First-principles data

Formula & Space group & System & Theory & Remark & Result \\
\hline
Pb4Hg2S5Se & P3m1 & - & GGA-PBEsol & - & theoretical bandgap 0.3 eV \\
Cu2CoHfSe4 & I-42m & - & GGA-PBEsol & - & net magnetization 0.4 μB/atom \\
In3SI7 & P3m1 & - & r²SCAN+rVV10 & - & Bader partial charge averaged over In sites 1.26 e; Bader partial charge averaged over S sites -0.87 e; Bader partial charge averaged over I sites -0.42 e \\
ZrTi3Bi2 & C2/m & - & r²SCAN & - & Zr 4d partial density of states at the Fermi level per eV per Zr atom 0.67; Ti 3d partial density of states at the Fermi level per eV per Ti atom 0.64; Bi 6s partial density of states at the Fermi level per eV per Bi atom 0.009; Bi 6p partial density of states at the Fermi level per eV per Bi atom 0.12 \\
CaAuScS3 & Cmcm & - & HSE & - & theoretical minimum direct band gap 2.85 eV; theoretical fundamental gap including spin–orbit effects 2.44 eV; theoretical minimum direct band gap with spin-orbit coupling 2.82 eV \\
Ni2CuGa2 & P4/mbm & - & r²SCAN & metallic, and in good metals electrons carry most of the heat & B/G ratio 3.31; longitudinal sound velocity 5.10 km/s; transverse elastic wave velocity v_t 2.37 km/s; average acoustic velocity 2.67 km/s; Debye temperature θ_D 343 K; minimum phonon thermal conductivity 1.0 W/mK \\
Y8Ge3Te4S & R-3m & - & r²SCAN+rVV10 & - & 400–700 nm absorption cross section per volume of a sphere in water in the small-particle limit 14 μm²/μm³; 700–1350 nm absorption cross section per volume of a sphere in water in the small-particle limit 6.0 μm²/μm³ \\
SrV(PO4)2 & C2/m & - & r²SCAN+U & - & spacing between the uppermost valence band and the next one of like spin 0.56 eV \\
BaCuTe2O7 & Ama2 & - & r²SCAN & - & electron effective mass m_e* along the a direction 1.2 m_e; electron mass parallel to the c-axis 1.9 m_e \\
BaZnOS & Cmcm & at 300 K & r²SCAN & - & 3rd-order/2nd-order force ratio in percent for thermal displacements with classical statistics 21; Γ_4ph as a percentage of Γ_total for heat-carrying phonons 10; coherences' conductivity κ_C as a percentage of total lattice thermal conductivity 5 \\
Nb2RhPt & I4/mmm & - & r²SCAN & - & asymmetry parameter of the electric field gradient at Nb 0.00 \\
TaNi6Ga & P-6m2 & - & r²SCAN & - & electronic density of states at the Fermi level N(E_F) 0.42 per eV per atom \\
AcAg2Zn3 & P6/mmm & - & r²SCAN & - & formation energy from the elements -0.3 eV per atom \\
Ag2ZnSnTe3Se & Cm & - & GGA-PBEsol & - & mean atomic volume 30 A^3/atom \\
Zn2SnSiAs4 (101) & I-4 & a half layer of Zn termination above As, from the bulk band edges & HSE & - & E_vac − E_VBM 5.2 eV \\
Ba2ZrPbO6 & Fm-3m & +0.5% uniaxial strain along [111] & GGA-PBEsol & - & lowest ω_opt(Γ) (< 0 if imaginary) -104.1 1/cm; direction-averaged optical dielectric constant 5.222; mean long-wavelength refractive index 2.285; extraordinary minus ordinary refractive index 0.005 \\
Pb2OSe & I-42d & - & r²SCAN & - & lowest ω_opt(Γ) (< 0 if imaginary) -138.4 1/cm \\
CsLu(SeO4)2 & P-3 & - & HSE & - & theoretical minimum direct band gap 6.20 eV; theoretical fundamental gap including spin–orbit effects 6.12 eV \\
CuIn3Se5 & C2221 & - & r²SCAN & - & mean atomic volume 27 A^3/atom \\
Ge (110)–Pt3In interface & - & - & r²SCAN with HSE06 band edges & this method failed its lab check & Φ_Bn 0.64 eV; Φ_Bp 0.01 eV \\
Sn6As2Te3S & C2/m & - & r²SCAN+rVV10 & - & average atomic basin volume of tin from Bader analysis 23.6 Å3; average atomic basin volume of arsenic from Bader analysis 27.1 Å3; average atomic basin volume of tellurium from Bader analysis 35.0 Å3; average atomic basin volume of sulfur from Bader analysis 26.5 Å3 \\
La3C2I3 & C2221 & - & r²SCAN+rVV10 & - & formation energy from the elements -1.3 eV per atom \\
YCu3S3 & R-3 & - & r²SCAN & - & static ε_r 15 \\
Ba2Sr2Pt & P4/mmm & - & r²SCAN & - & bare conduction-electron plasma energy E_p 2.67 eV; lowest plasmon energy 6.64 eV; plasmonic quality factor −ε_1/ε_2 at 633 nm 1.0; solar absorptance of an opaque sample 45 %; light transmittance τ_v of a 10 nm layer 60 %; width of the photon-energy range with hyperbolic dispersion 0.00 eV \\
Se84As11Ge5 glass & - & - & r²SCAN+rVV10 & a learned potential made the glass; this method failed its lab check; its conductivities tend to be low & harmonic Allen-Feldman heat conductivity at room temperature 0.138 W/mK; thermal diffusivity coefficient at room temperature 0.106 mm²/s \\
SrPd2Bi2 & P21/m & - & r²SCAN & - & lowest principal value of ρ_e-ph at room temperature from the r2SCAN functional 33.10 μΩ cm; r2SCAN electrical resistivity anisotropy ratio (max/min) 2.17; phonon-limited resistivity at 77 K from the Ziman formula (r2SCAN) 9.26 μΩ cm; phonon-limited (1/ρ)(dρ/dT) at room temperature from r2SCAN 0.340 % per K; Drude scattering time τ at room temperature 7.59 fs; unscreened plasma frequency ω_p from the r²SCAN functional 3.97 eV \\
BaZnSbTe4 & P21/c & - & r²SCAN+rVV10 & - & ρ 5.75 g/cc; energy above the lowest-energy combination of other phases 42 meV/atom; energy of cohesion 3.17 eV per atom \\
Ca2LaSnN & P4/mmm & - & r²SCAN & - & ε_1 at 633 nm 9.9; imaginary part of the dielectric function at 633 nm 8.5 \\
Y2CoZn & Fm-3m & neutral Zn-on-Y antisite, 32-atom cell & EV93 & - & near-Fermi-level density of states (DOS, window half-width ≈ 0.4 eV) 0.697 states/eV per atom; degree of spin polarisation around E_F -3.28 %; total spin moment m_s of the cell 3.733 μB; maximum local spin moment 1.262 μB \\
CaNbPd6 & P4/mmm & - & r²SCAN & metallic, and in good metals electrons carry most of the heat & B/G ratio 2.10; longitudinal sound velocity 4.91 km/s; transverse elastic wave velocity v_t 2.65 km/s; average acoustic velocity 2.96 km/s; Debye temperature θ_D 348 K; minimum phonon thermal conductivity 0.89 W/mK \\
BP (110)–YPt3 interface & - & - & r²SCAN & - & interfacial energy 1.31 J/m2 \\
Pnnm OsAs2(010) on R-3c Al2O3(11-23), fit 2 & - & - & r²SCAN+rVV10 with HSE06 band edges & - & valence band lineup (film measured from the substrate) 2.12 eV; conduction band lineup (film measured from the substrate) -4.82 eV \\